Calculated properties

G0W0's levels and their symmetry (from r²SCAN, with HSE06's spin-orbit coupling) gives zinc-blende mercury sulfide (start: r²SCAN) a G0W0 class margin of 0.07 eV and a signed inversion gap at the G0W0 level (negative when bands are inverted) of 0.07 eV.